Computed values

Task: estimate the r2SCAN meta-GGA result for orthorhombic Sc₆In₅Ga [Cmmm].
Answer: nearest-neighbour bond length d(Sc–In) 3.05 Å and nearest-neighbour bond length d(Sc–Ga) 3.06 Å

Q: What does r2SCAN meta-GGA give for rhombohedral CsTlAg₂F₆ [R3]?
A: The volume per atom is 18.6 A^3/atom.

Task: estimate the r2SCAN meta-GGA result for orthorhombic NbSnSb [Fmmm].
Answer: C11 206 GPa, C12 73.8 GPa, C13 58.1 GPa, C22 216 GPa, C23 65.5 GPa and C33 205 GPa

Q: What does QSGW give for CaHgO2 [R-3m]?
A: The minimum direct band gap (QSGW) is 6.31 eV.

Task: estimate the MVS result for trigonal CoCu [P-3m1] (under 5 GPa).
Answer: net magnetization 0.89 μB per atom

Task: estimate the HSE06 hybrid DFT result for cubic TiNiCuAl [F-43m] ((001) plane strained biaxially by -0.5%).
Answer: softest optical mode frequency at q = 0 (negative if unstable) 131.6 1/cm

Task: estimate the r2SCAN meta-GGA result for orthorhombic Ti₂Ga₃Al₃ [Pmmm].
Answer: interband ε_2 averaged over 800–2500 nm 29

Task: estimate the r2SCAN+rVV10 result for triclinic C₁₁H₁₄BrNO₂ [P-1].
Answer: m_e* 21.00 m₀

Q: What does GGA-PBEsol give for Ga5NAs3Bi [R3m]?
A: The volume per atom is 21.9 A^3/atom.

Task: estimate the r2SCAN, for one domain at 0 K result for orthorhombic Al₂N₃H₃ [Cmc2₁].
Answer: absolute value of the piezoelectric charge constant d_33 along the c axis 1.2 pC/N

Q: What does PBEsol+DMFT give for trigonal BaFeS₂O₈ [P-3m1] (+1.5% [0001] uniaxial strain, lateral dimensions fixed)?
A: The largest screened d-shell local moment in the paramagnetic phase is 3.874 μ_B and the max. d-shell μ_inst is 3.890 μ_B.

Task: estimate the HSE06 hybrid DFT result for the (10-10) surface of CaAl2Ge2O8 [P-3] (ending in half a plane of CaO2 over AlGeO, from the bulk band edges).
Answer: VBM depth below vacuum 8.07 eV

Q: What does r2SCAN meta-GGA give for tetragonal MgInAlS₄ [I-4]?
A: The nearest-neighbour bond length d(Al–S) is 2.25 Å, the nearest-neighbour bond length d(Mg–S) is 2.46 Å and the nearest-neighbour bond length d(In–S) is 2.48 Å.

Q: What does r2SCAN meta-GGA give for Mg3Pt2In [Cmmm]?
A: The number of electrons in occupied 5d states per Pt atom is 9.4, the E_F-referenced center of mass of the occupied Pt 5d partial DOS is -3.22 eV, the number of electrons in occupied 5s states per In atom is 1.4, the E_F-referenced center of mass of the occupied In 5s partial DOS is -6.37 eV, the number of electrons in occupied 5p states per In atom is 3.1 and the E_F-referenced center of mass of the occupied In 5p partial DOS is -3.36 eV.

Q: What does r2SCAN+rVV10 with HSE06 band edges give for the H interstitial in cubic Cd₃BeTe₄ [P-43m]?
A: The (1-/1+) transition level above the valence band is 0.87 eV and the (1-/1+) transition level below the conduction band is 1.23 eV.

Q: What does HSE06 hybrid DFT give for tetragonal TaAgPtPd [I-4m2]?
A: The volume per atom is 15.8 A^3/atom.

Q: What does GGA-PBEsol give for monoclinic YSAt [P2₁/m]?
A: The calculated minimum vertical band gap is 2.761 eV.

Q: What does rVV10 give for rhombohedral Li₂ReCl₆ [R-3]?
A: The softest optical mode frequency at q = 0 (negative if unstable) is 92.86 1/cm.

Task: estimate the r2SCAN meta-GGA result for cubic MgNiIrGa [F-43m].
Answer: shear modulus 54.2 GPa, elastic modulus 147 GPa, Poisson's ratio 0.35, ρ 10.7 g/cm^3, bulk modulus under hydrostatic loading 168 GPa and universal anisotropy factor A_U 3.8

Task: estimate the HSE06 hybrid DFT result for the N interstitial in glassy ZrSiO (atomic ratio Zr:Si:O = 16.7:16.7:66.7) (remark: this method missed its lab check; a learned potential made the glass).
Answer: trap level σ over sites (vertical transition +1 → 0, energies from E_v) 0.62 eV, trap level σ over sites (vertical transition 0 → +1, energies from E_v) 0.44 eV, trap level σ over sites (vertical transition 0 → -1, energies from E_v) 0.32 eV, trap level σ over sites (vertical transition -1 → 0, energies from E_v) 0.41 eV, trap level σ over sites (vertical transition -2 → -1, energies from E_v) 0.41 eV and trap level σ over sites (vertical transition -2 → -3, energies from E_v) 0.63 eV

Q: What does r2SCAN meta-GGA give for trigonal BaPtRhO₆ [P312]?
A: The volume per atom is 15.2 A^3/atom.

Task: estimate the r2SCAN meta-GGA result for tetragonal W₂MoAl [P4₂/mmc].
Answer: DOS at E_F with SOC 0.40 per eV per atom

Q: What does SevenNet-l3i5 (machine-learned potential) give for Hg5SSeTe3 [R3m]?
A: The volume per atom is 33.8 A^3/atom.

Q: What does r2SCAN meta-GGA give for tetragonal Sr₂PdPt₃Sn₄ [P-4m2]?
A: The mean Bader basin volume V_Bader of Sr is 19.3 Å3, the mean Bader basin volume V_Bader of Pd is 22.7 Å3, the mean Bader basin volume V_Bader of Pt is 27.9 Å3 and the mean Bader basin volume V_Bader of Sn is 21.7 Å3.